Computed values

Formula; Symmetry; Functional; Result
Pt2CsSe3; R-3m, rhombohedral; DFT-PBE; volume of the conventional unit cell (hexagonal axes, 36 atoms) 1081 Å³
Ni6CoMn; Pmm2, orthorhombic; PET-OMat-S (machine-learned potential); "volume of the unit cell 88.39 Å³; number of atoms in the cell 8"